Calculated properties

1. pyrite-type platinum diarsenide: DFT-PBE cell volume V 222.5 Å³, number of atoms in the cell 12
2. Ruddlesden–Popper Sr₃Rh₂O₇: DFT (r2SCAN) cell volume V 627.4 Å³, number of formula units Z 4
3. SrMgFeH₅ (I4/mmm, no. 139): DFT (r2SCAN) cell volume V 320.6 Å³, number of formula units Z 4
4. Ba₃CaMg (Cmcm, no. 63): DFT (r2SCAN) cell volume V 1034 Å³, number of formula units Z 4
5. In₂B₃PSb₄ (R3m, no. 160): rSCAN cell volume V (hexagonal axes) 665.3 Å³, number of formula units Z 3, volume per atom 22.18 Å³
6. Ti₂Ni (I4/mmm, no. 139): hybrid DFT (HSE06) cell volume V 86.30 Å³, number of formula units Z 2
7. wurtzite cadmium telluride: SCAN+rVV10 cell volume V (Z = 2) 137.6 Å³, volume per atom 34.41 Å³
8. CaZn₂N₂ (P3̄m1, no. 164): r²SCANh cell volume V 61.00 Å³, number of formula units Z 1, volume per atom 12.20 Å³